DFT results

Be4N2S (#227) by r2SCAN => density 2.67 g/cm³, cohesive energy 5.11 eV/atom
LiSc2MoC2 (P-6m2) by r2SCAN => density 3.91 g/cm³, energy above competing phases 80 meV/atom, states at Fermi level 0.34 per eV per atom
Fe2BaOS2 (#59) by PBE => density 4.58 g/cm³, energy above competing phases 37 meV/atom, cohesive energy 4.75 eV/atom
CoMg2H6 (#225) by PBE => density 2.90 g/cm³, energy above competing phases 30 meV/atom, cohesive energy 2.61 eV/atom, states at Fermi level 0.25 per eV per atom
MnMgRbSb2 (#67) by r2SCAN => density 4.28 g/cm³, energy above competing phases 44 meV/atom, cohesive energy 2.65 eV/atom, states at Fermi level 0.27 per eV per atom
ZnNa2Se2 (#36) by r²SCAN+rVV10 => density 3.96 g/cm³, energy above competing phases 1 meV/atom, cohesive energy 2.98 eV/atom
SmCo2P2 (I4/mmm) by r2SCAN => density 7.69 g/cm³, energy above competing phases -16 meV/atom, states at Fermi level 0.33 per eV per atom
BaZn6Al2 (R-3m) by r2SCAN => density 5.66 g/cm³, energy above competing phases 96 meV/atom, cohesive energy 2.15 eV/atom, states at Fermi level 0.20 per eV per atom
Cd(OH)Cl·2H2O (#8) by r²SCAN+rVV10 => density 3.14 g/cm³, energy above competing phases 36 meV/atom, cohesive energy 3.42 eV/atom
potassium tetrabromoplatinate(II) (K2PtBr4) (#123) by rev-vdW-DF2 => density 4.27 g/cm³, energy above competing phases 40 meV/atom
Co2ReVB2 (#31) by r2SCAN => density 10.97 g/cm³, energy above competing phases -3 meV/atom, cohesive energy 6.12 eV/atom, states at Fermi level 0.31 per eV per atom
K2AgSb (R3m) by r²SCAN+rVV10 => density 4.18 g/cm³, energy above competing phases 95 meV/atom, cohesive energy 2.34 eV/atom
Mn2Sr4O7 (#38) by r²SCAN+U => density 4.95 g/cm³, states at Fermi level 0.056 per eV per atom
GdCuAu (Imm2) by r2SCAN => density 11.54 g/cm³, energy above competing phases 38 meV/atom, cohesive energy 4.34 eV/atom, states at Fermi level 0.56 per eV per atom
ZrGeSb (#129) by r2SCAN => density 7.46 g/cm³, cohesive energy 4.69 eV/atom, states at Fermi level 0.32 per eV per atom
Fe4Rb4O7Cl2 (#147) by PBE => density 3.28 g/cm³, energy above competing phases 23 meV/atom, cohesive energy 4.32 eV/atom
Tl2InGaSe4 (I-42m) by PBEsol => density 7.184 g/cm³, mean distance to the nearest neighbour 2.683 Å, lattice constant a 7.970 Å, lattice constant c 6.617 Å, mean distance from In to its 4 nearest neighbours 2.613 Å, mean distance from Ga to its 4 nearest neighbours 2.447 Å
As3POS5 (Cm) by r²SCAN+D4 => density 2.86 g/cm³, energy above competing phases 53 meV/atom
Mn3Cs4Br12 (#166) by r²SCAN+U => density 4.28 g/cm³, energy above competing phases 32 meV/atom, states at Fermi level 0.35 per eV per atom
zirconium trifluoride (ZrF3) (#193) by rev-vdW-DF2 => density 4.02 g/cm³, energy above competing phases 334 meV/atom, states at Fermi level 0.40 per eV per atom [measured: ZrF3 (phase not stated): density 4.26 g/cm³]
hexagonal LiSrPO4 (P63) by r²SCAN+rVV10 => density 3.52 g/cm³, energy above competing phases 54 meV/atom, cohesive energy 5.59 eV/atom
Al12Mg12Na5 (#217) by PBEsol => density 2.03 g/cm³, states at Fermi level 0.26 per eV per atom
LiHgBS3 (P-6c2) by r²SCAN+rVV10 => density 4.48 g/cm³, cohesive energy 3.65 eV/atom
TlNaK2Sb2 (#72) by PBE => density 4.18 g/cm³, energy above competing phases 7 meV/atom, cohesive energy 2.07 eV/atom, states at Fermi level 0.07 per eV per atom